Calculated properties

Compound & Symmetry & Theory & Result \\
\hline
Y2InSn & P4/mmm & DFT-r2SCAN & states at Fermi level with spin-orbit coupling 0.66 per eV per atom \\
tetragonal UAsS & P4/nmm & DFT-r2SCAN & states at Fermi level with spin-orbit coupling 0.60 per eV per atom \\
Ba2MgAu2 & Ibam & DFT-r2SCAN & states at Fermi level with spin-orbit coupling 0.42 per eV per atom \\
orthorhombic AgAu₂Zn & Immm & DFT-r2SCAN & states at Fermi level with spin-orbit coupling 0.30 per eV per atom \\
orthorhombic La₂Pt₅Cu₅ & Pmmm & DFT-r2SCAN & states at Fermi level with spin-orbit coupling 0.43 per eV per atom; cohesive energy with spin-orbit coupling 5.08 eV/atom \\
Ni7Pt4 & P-1 & DFT-r2SCAN & states at Fermi level with spin-orbit coupling 0.96 per eV per atom; cohesive energy with spin-orbit coupling 4.85 eV/atom \\
monoclinic TaV₂Pd₈ & C2/m & DFT-r2SCAN & states at Fermi level with spin-orbit coupling 0.74 per eV per atom \\
tetragonal Ba₄InSb₄ & P4₂/nmc & r2SCAN+rVV10 & states at Fermi level with spin-orbit coupling 0.50 per eV per atom \\
Tl2FeIrO6 & R-3 & r2SCAN+U & states at Fermi level with spin-orbit coupling 0.22 per eV per atom \\
orthorhombic ordered IrGe₀.₅Si₀.₅ & Pmn2₁ & DFT-r2SCAN & states at Fermi level with spin-orbit coupling 0.52 per eV per atom \\
cubic LaAu₂Bi & Fm3̄m & r2SCAN+rVV10 & states at Fermi level with spin-orbit coupling 0.32 per eV per atom \\
monoclinic ordered Ta₁.₅Nb₁.₅Pd & C2/m & DFT-r2SCAN & states at Fermi level with spin-orbit coupling 0.87 per eV per atom \\
orthorhombic Ba₃PtAu₂ & Cmmm & DFT-r2SCAN & states at Fermi level with spin-orbit coupling 0.57 per eV per atom \\
hexagonal Ca₅Ga₅Sn & P6̄m2 & DFT-r2SCAN & states at Fermi level with spin-orbit coupling 0.35 per eV per atom \\
tetragonal RhPt₄ & I4/m & DFT-r2SCAN & states at Fermi level with spin-orbit coupling 1.23 per eV per atom; cohesive energy with spin-orbit coupling 5.19 eV/atom \\
NiMnTe4 & P2/m & r2SCAN+rVV10 & states at Fermi level with spin-orbit coupling 0.44 per eV per atom \\
tetragonal Ca₄Pt₃Au & P4/mmm & DFT-r2SCAN & states at Fermi level with spin-orbit coupling 0.25 per eV per atom \\
rhombohedral Sr₂NiPt & R3m & r2SCAN+rVV10 & states at Fermi level with spin-orbit coupling 0.38 per eV per atom \\
cubic AsTe & Fm3̄m & r2SCAN+rVV10 & states at Fermi level with spin-orbit coupling 0.48 per eV per atom \\
monoclinic Tl₃CeRh₂S₆ & C2/m & DFT-r2SCAN & states at Fermi level with spin-orbit coupling 0.28 per eV per atom \\
tetragonal La₄RuBi₂ & I4/mmm & r2SCAN+rVV10 & states at Fermi level with spin-orbit coupling 0.72 per eV per atom \\
PrAuSb2 & P4/nmm & r2SCAN+rVV10 & states at Fermi level with spin-orbit coupling 0.28 per eV per atom \\
MnTa3S6 & P6322 & DFT-r2SCAN & states at Fermi level with spin-orbit coupling 0.27 per eV per atom; cohesive energy with spin-orbit coupling 5.61 eV/atom \\
orthorhombic Y₆Co₂Sn & Immm & DFT-r2SCAN & states at Fermi level with spin-orbit coupling 0.54 per eV per atom \\
trigonal SbS & P3̄m1 & r2SCAN+rVV10 & states at Fermi level with spin-orbit coupling 0.05 per eV per atom \\
U3Ni4P4 & Immm & DFT-r2SCAN & states at Fermi level with spin-orbit coupling 0.96 per eV per atom \\
monoclinic Fe₂Ir & C2/m & DFT-r2SCAN & states at Fermi level with spin-orbit coupling 0.66 per eV per atom; cohesive energy with spin-orbit coupling 5.30 eV/atom \\
cubic ThAu₂Hg & Fm3̄m & DFT-r2SCAN & states at Fermi level with spin-orbit coupling 0.49 per eV per atom \\
cubic MnFeIrSi & F4̄3m & DFT-r2SCAN & states at Fermi level with spin-orbit coupling 0.43 per eV per atom; cohesive energy with spin-orbit coupling 5.12 eV/atom \\
UHf3Se8 & C2/m & r2SCAN+rVV10 & states at Fermi level with spin-orbit coupling 0.30 per eV per atom \\
hexagonal TiTaCAs & P6₃mc & DFT-r2SCAN & states at Fermi level with spin-orbit coupling 0.19 per eV per atom \\
HfNbO4 & P21/c & DFT-r2SCAN & states at Fermi level with spin-orbit coupling 0.11 per eV per atom; cohesive energy with spin-orbit coupling 7.16 eV/atom \\